Calculated properties

## TaNiAu2 (P4mm, #99)
r2SCAN results
NN Ta–Ni separation: 2.62 angstrom
NN Ni–Au separation: 2.68 angstrom
shortest Au–Au distance: 2.88 angstrom

## NaMnRhSe3 (Cmcm, #63)
r2SCAN results
NN Mn–Se separation: 2.43 angstrom
NN Rh–Se separation: 2.58 angstrom
NN Na–Se separation: 3.03 angstrom

## NbHSe2 (R3m)
r2SCAN+rVV10 results
NN Nb–H separation: 1.98 angstrom
NN H–Se separation: 2.64 angstrom
NN Nb–Se separation: 2.64 angstrom

## MnPt2Zn (Pmmm, #47)
r2SCAN results
NN Pt–Zn separation: 2.68 angstrom
NN Mn–Pt separation: 2.69 angstrom